First-principles data

r2SCAN meta-GGA predicts that KCuF6 (C2/m, #12) has a NN Cu–F separation of 1.76 Å and a NN K–F separation of 2.85 Å.

r2SCAN+rVV10 gives InPS4 (C2221) a mean Bader effective charge Q_B of In of 1.37 e, a mean Bader effective charge Q_B of P of 1.57 e and a mean Bader effective charge Q_B of S of -0.73 e.

DFT (PBEsol) predicts that Sm2SbO2 (I4/mmm) has an electronic DOS in a window of about ±0.2 eV centered on the Fermi energy of 3.288 states/eV per atom, a spin polarisation in the vicinity of the Fermi level of 95.84 % and a maximum site-projected spin moment of 5.029 μ_B.

r2SCAN+rVV10 predicts that a bilayer with BiOCl on top of ZrNBr has an interlayer adhesion energy of 12.3 meV Å⁻², an interlayer distance d of 3.36 Å and an interface dipole of -0.0162 eV.

r2SCAN meta-GGA gives Mn2Ni3As (R-3m, #166) a NN Ni–As separation of 2.32 Å and a NN Mn–Ni separation of 2.71 Å.

r2SCAN meta-GGA predicts that YIrB (P-6m2, #187) has a DOS at the Fermi level (SOC included) of 0.74 per eV per atom and a cohesive energy with SOC of 6.31 eV atom⁻¹.

r2SCAN meta-GGA gives PdPt7Cu4 (P-3m1, #164) a g(E_F) of 0.92 per eV per atom.

r2SCAN meta-GGA gives CaNb2O4 (Pbcm, #57) a low-frequency dielectric constant of 11.7.